DFT results

* AuInSm [P-62m, #189]: DFT-r2SCAN (remark: 4f moments left out) net moment 0.00 μB/formula unit
* Bi2W2O9 [Pbcn]: r²SCAN+rVV10 magnetic moment 0.00 μB per formula unit
* B2O6ScSr [R-3, #148]: DFT-r2SCAN net magnetic moment 1.0 μB/formula unit
* GeS2 [Ibam]: r²SCAN+rVV10 total spin moment 0.00 μB/formula unit
* GaSnO2 [Immm]: r²SCAN+rVV10 net moment 0.00 μB/formula unit
* In8Mg8Ni7Rh7Ru2 [P-4m2, #115]: DFT-r2SCAN total spin moment 0.00 μB per formula unit
* Na2O4TiZn [Pc, #7]: DFT-r2SCAN net moment 0.00 μB/formula unit
* Cu2Co2O3 [Amm2]: r²SCAN+U net moment 0.00 μB per formula unit
* Ga2GeNi3 [P6/mmm, #191]: DFT-r2SCAN total magnetic moment per formula unit 0.00 μB
* Ir2Te6W [P-31m, #162]: r²SCAN+rVV10 total spin moment 0.00 μB/formula unit
* Al3V2 [C2/m, #12]: DFT-r2SCAN magnetic moment 0.00 μB per formula unit
* BrInTe [P3m1, #156]: r²SCAN+rVV10 total magnetic moment per formula unit 0.00 μB
* Fe3O5Sr2 [Cmmm, #65]: PBEsol+SOC (remark: another spin order may be lower) net moment per formula unit 9.88 μB
* O6ScV2 [Cm, #8]: r²SCAN+U magnetic moment 1.00 μB/formula unit
* Fe5NbO10 [P-1]: r²SCAN+U magnetic moment per formula unit 5.00 μB
* cinnabar-type mercury(II) selenide [P3_221, #154]: r²SCAN+rVV10 total magnetic moment 0.00 μB per formula unit
* HfMn4Zr [P6_3mc, #186]: DFT-r2SCAN magnetic moment 0.00 μB/formula unit
* F4MoNa [C2/c, #15]: DFT-HSE06 net magnetic moment 0.00 μB per formula unit
* Cr3F7 [C2/c, #15]: r²SCAN+U total magnetic moment 0.00 μB per formula unit
* O8TaTiV2 [Cm, #8]: LDA+U (remark: another spin order may be lower) magnetic moment 3.0 μB/formula unit
* CrFePt6 [P4/mmm, #123]: WC (remark: other calculations of this phase find no net moment) total spin moment per formula unit 7.19 μB
* Mo3O4 [I41/amd]: r²SCAN+U (remark: the magnetic order is undecided) total spin moment 0.00 μB/formula unit
* B6Be3La2O15 [Cc, #9]: r²SCAN+rVV10 net moment per formula unit 0.00 μB
* CaLu2S6Zr [C2/c, #15]: r²SCAN+rVV10 net moment per formula unit 0.00 μB
* CsLaMgTe3 [Cmcm]: DFT-HSE06 total spin moment 0.00 μB per formula unit
* O6RuSr2Zr [I4/m, #87]: DFT-r2SCAN (remark: another spin order may be lower) net magnetic moment per formula unit 2.0 μB
* BaMn2P2 [P-3m1, #164]: LDA+U (remark: other calculations of this phase find no net moment) net moment 3.15 μB/formula unit
* AgScTe2 [P3m1]: HSE06+D3 total magnetic moment 0.00 μB per formula unit
* CsCuTe [Cmcm]: DFT-r2SCAN total spin moment 0.00 μB/formula unit
* Co3CuTi2 [R-3m, #166]: AM05 (remark: another spin order may be lower) magnetic moment per formula unit 0.99 μB
* InAl4Sb5 [Imm2]: r²SCAN+rVV10 total spin moment 0.00 μB per formula unit
* I8SeTl10 [P1, #1]: DFT-PBE magnetic moment per formula unit 0.00 μB